Calculated properties

With DFT (r2SCAN), we obtain for La3Zr7Ir4 [C2/m] an unscreened Drude plasma energy of 2.23 eV, a lowest bare plasma energy over all polarisations of 2.07 eV, a lowest plasmon energy of 13.62 eV, a plasmonic quality factor −ε1/ε2 at 633 nm of 0.14, a solar absorptance of an opaque sample of 42 % and a fraction of daylight transmitted by a 10-nm-thick film of 26 %.

Calculations on Ti6BSe2 [P-62m] with DFT (r2SCAN) yield an absorption cross section per unit volume of a small sphere in water from 400 to 700 nm of 14 μm²/μm³ and an absorption cross section per unit volume of a small sphere in water from 700 to 1350 nm of 3.9 μm²/μm³.

With r2SCAN+rVV10, we obtain for GaGeTe3 [Cmc2_1, orthorhombic] (remark: elastically unstable) a single-crystal elastic constant C11 of 61.3 GPa, a single-crystal elastic constant C12 of 27.2 GPa, a single-crystal elastic constant C13 of 23.3 GPa, a single-crystal elastic constant C22 of 31.7 GPa, a single-crystal elastic constant C23 of 9.1 GPa and a single-crystal elastic constant C33 of 89.3 GPa.

Calculations on La2RhIn3 [Pmm2] with DFT (r2SCAN) yield a La 5d contribution to N(EF) in states per eV per La atom of 0.72, a La 4f contribution to N(EF) in states per eV per La atom of 0.11, a Rh 4d contribution to N(EF) in states per eV per Rh atom of 0.55, an In 5s contribution to N(EF) in states per eV per In atom of 0.025 and an In 5p contribution to N(EF) in states per eV per In atom of 0.57.

Calculations on holes in Bi12SiO20 [I23] with r2SCAN+SOC yield a highest power factor normalised by the relaxation time at 300 K of 11 ×10¹⁰ W/(m K² s), a highest power factor normalised by the relaxation time at 600 K of 18 ×10¹⁰ W/(m K² s) and a highest power factor normalised by the relaxation time at 900 K of 19 ×10¹⁰ W/(m K² s).

With DFT (LDA), we obtain for Cd replacing Sb (Cd_Sb) (next to 6 Te) in GeSb4STe6 [P-3m1, trigonal] (1 of 16 replaced) (remark: doubtful: it includes the strain energy of another functional's geometry) a ΔE_sub of -0.16 eV.

With hybrid DFT (HSE06), we obtain for ZnO (zinc(II) oxide) [R3m, rhombohedral] an ε∞ of 3.76, an index of refraction of 1.94, a double refraction of 0.008, a reflectivity below the band gap of 0.102 and a high-frequency polarizability α∞ of 2.70 Å³ per formula unit. Experiment gives ZnO (hexagonal, P63mc) a size of the birefringence of 0.016 (at 589 nm). Experiment gives ZnO (wurtzite, P63mc) an electronic permittivity of 3.75. Experiment gives ZnO (zincite, P63mc) a refractive index of 2.013 (at 589 nm).

With hybrid DFT (HSE06), we obtain for Hf2GaBi3 [P-4m2] an average DOS within approximately ±0.4 eV of the Fermi level of 0.354 states/eV per atom.

With DFT (r2SCAN), we obtain for Cu with I in solid solution (800 K) a free energy change per solute atom on segregation from the bulk to grain boundaries of -1.23 eV, a grain boundary segregation energy for the lowest-energy site of -1.49 eV and a volume increase per atom of solute in solid solution of 16.4 Å3.

With hybrid DFT (HSE06), we obtain for Gd(C2H3O2)2(HCO2)·2H2O [P2_1/m, monoclinic] a calculated Eg (direct) of 6.89 eV.

With r2SCAN with hybrid band edges, we obtain for a-Tb0.7Zr0.3O1.65 deposited on GaAs (remark: a learned potential made the glass; this method failed its lab check; 4f levels left out) an electron barrier from GaAs into Tb0.7Zr0.3O1.65 of 1.912 eV and a hole barrier from GaAs into Tb0.7Zr0.3O1.65 of 2.565 eV.

Calculations on BaPdPt2In4 [R-3m, rhombohedral] with DFT (r2SCAN) yield a DOS(EF) of 0.32 per eV per atom.

With DFT (r2SCAN), we obtain for the 155Gd Mössbauer resonance in CsGdFeO3 [P2_1/m, monoclinic] a Gd isomer shift relative to the SmPd3 source of 0.54 mm/s, an eQV_zz(Gd) of 8.33 mm/s, a main component Vzz of the EFG tensor at Gd of 18.9 ×10²¹ V/m² and a η of the EFG at Gd of 0.99.

Calculations on BaGa2SnSe6 [C2/c, monoclinic] with r2SCAN+rVV10 yield a formation energy relative to the convex hull of 91 meV per atom, a cohesive energy of the solid of 3.73 eV atom⁻¹, a calculated density of 5.04 g/cm³ and an E_form (SOC) of -0.932 eV atom⁻¹. Experimentally, BaGa2SnSe6 (trigonal, R3) has a density of 5.253 g/cm³ (153 K, calculated from X-ray cell).

Calculations on ordered Hf0.25Ti0.75P [Pm-3m, cubic] with r2SCAN-L yield a heat of formation of -1.17 eV atom⁻¹.

Calculations on conduction-band electrons in ordered CaSe0.25S0.75 [P4/mmm, tetragonal] with r2SCAN+SOC yield a highest power factor normalised by the relaxation time at 300 K of 11 ×10¹⁰ W/(m K² s), a highest power factor normalised by the relaxation time at 600 K of 30 ×10¹⁰ W/(m K² s) and a highest power factor normalised by the relaxation time at 900 K of 54 ×10¹⁰ W/(m K² s).